Crystal	Symmetry	Case	Method	Outer atoms move out from slab middle (Sr) [Å]
(001) SrCu4SbP2 surface	P4/mmm	outermost layer a half layer of Sr, subsurface P	r2SCAN meta-GGA	-0.44